Simulation summary

We ran PET-OMat-S (machine-learned potential) on tetragonal TiAg2 (P4/nmm) and found that its cell volume is 105.6 Å³ and its number of formula units Z is 2.
We ran rev-vdW-DF2 on monoclinic Pt3Se4Te2 (Cm) and found that its cell volume (18 atoms) is 396.0 Å³.
When In3GaAl2Sb6 (P-4m2) is calculated with PBEsol, the cell volume (Z = 1) is 380.6 Å³.
We ran r2SCAN on monoclinic Al3GaS4Te2 (Cm) (remark: doubtful: two programs disagree under PBEsol) and found that its cell volume is 516.8 Å³ and its number of formula units Z is 2.
We ran r2SCAN on orthorhombic V3Ir2Pt (Imma) and found that its cell volume (Z = 4) is 332.2 Å³.
We ran r2SCAN on rock-salt SrSe (Fm-3m) and found that its cell volume is 247.7 Å³ and its number of atoms in the cell is 8.
When Ga2TeSe (R3m) is calculated with rVV10, the cell volume (hexagonal axes) is 342.2 Å³ and the number of formula units Z is 3.
We ran SevenNet-l3i5 (machine-learned potential) on HfAuAl (P63/mmc) and found that its cell volume is 109.0 Å³, its number of atoms in the cell is 6 and its volume per atom is 18.17 Å³.
We ran PBEsol on Ba4ZrTiSn2O12 (I4/mmm) and found that its cell volume is 554.9 Å³ and its number of formula units Z is 2.
We ran r2SCAN+rVV10 on triclinic C10H18Cl3EuN2O5 (P-1) and found that its cell volume is 823.7 Å³ and its number of formula units Z is 2.
When cubic RbPtP (P2_13) is calculated with r2SCAN, the cell volume is 283.2 Å³ and the number of atoms in the cell is 12.
We ran PBE+D3(BJ) on trigonal Sn4S7Se (P3m1) and found that its cell volume (12 atoms) is 273.5 Å³.